DFT results

r2SCAN+rVV10 predicts that amorphous Si35Ba33Al32 oxynitride with 24% N (remark: a learned potential made the glass) has an electronic dielectric constant of 3.10 and a static dielectric constant of 10.8.

r2SCAN+rVV10 gives amorphous Hf67Si18Bi15 oxide (remark: a learned potential made the glass) an electronic dielectric constant of 4.12 and a static dielectric constant of 18.1.